Q: What does r²SCAN+rVV10 with HSE06 band edges give for the Si (111)/CaMoO₄ (101) heterointerface, fit 4?
A: The VBO (Si − CaMoO₄) is 3.74 eV and the CBO (Si − CaMoO₄) is 0.0388 eV.

Q: What does r²SCAN+rVV10 with HSE06 band edges give for the rhombohedral LaAlO₃ (112̄0)/Te (101̄0) heterointerface?
A: The VBO (LaAlO₃ − Te) is -2.70 eV and the CBO (LaAlO₃ − Te) is 2.13 eV.

Q: What does r²SCAN+rVV10 with HSE06 band edges give for the SiO₂ (001) (P4₁2₁2)/NaI (100) heterointerface?
A: The VBO (SiO₂ − NaI) is -2.77 eV and the CBO (SiO₂ − NaI) is 0.32 eV.

Task: estimate the r²SCAN+rVV10 with HSE06 band edges result for the YScO₃ (100)/LiO (112̄0) heterointerface.
Answer: VBO (YScO₃ − LiO) -0.19 eV and CBO (YScO₃ − LiO) 1.75 eV

Q: What does r²SCAN+rVV10 with HSE06 band edges give for the NiBr₂ (0001)/BeO (112̄0) heterointerface?
A: The VBO (NiBr₂ − BeO) is 1.24 eV and the CBO (NiBr₂ − BeO) is -5.07 eV.

Q: What does r²SCAN+rVV10 with HSE06 band edges give for the SrH₂ (001)/tetragonal PbTiO₃ (100) heterointerface?
A: The VBO (SrH₂ − PbTiO₃) is 1.06 eV and the CBO (SrH₂ − PbTiO₃) is 2.41 eV.

Task: estimate the r²SCAN+rVV10 with HSE06 band edges result for the LaCrO₃ (100)/CoAl₂O₄ (110) heterointerface.
Answer: VBO (LaCrO₃ − CoAl₂O₄) -0.11 eV and CBO (LaCrO₃ − CoAl₂O₄) -0.79 eV

Task: estimate the r²SCAN+rVV10 with HSE06 band edges result for the La₂Si₂O₇ (011)/CaMoO₄ (001) heterointerface.
Answer: VBO (La₂Si₂O₇ − CaMoO₄) 1.62 eV and CBO (La₂Si₂O₇ − CaMoO₄) 3.75 eV

Q: What does r²SCAN+rVV10 with HSE06 band edges give for the RhF₃ (101̄4)/CaO (100) heterointerface?
A: The VBO (RhF₃ − CaO) is -0.281 eV and the CBO (RhF₃ − CaO) is -2.39 eV.

Q: What does r²SCAN+rVV10 with HSE06 band edges give for the hexagonal MoTe₂ (0001)/Ge₂As₂Te₅ (0001) heterointerface?
A: The VBO (MoTe₂ − Ge₂As₂Te₅) is -0.44 eV and the CBO (MoTe₂ − Ge₂As₂Te₅) is 0.32 eV.

Task: estimate the r²SCAN+rVV10 with HSE06 band edges result for the MoO₃ (100)/cubic HfO₂ (110) heterointerface.
Answer: VBO (MoO₃ − HfO₂) -1.89 eV and CBO (MoO₃ − HfO₂) -4.12 eV

Task: estimate the r²SCAN+rVV10 with HSE06 band edges result for P63/m LaBr3(10-11) on F-43m GaAs(110), fit 3.
Answer: VBO (LaBr₃ − GaAs) -2.54 eV and CBO (LaBr₃ − GaAs) 0.555 eV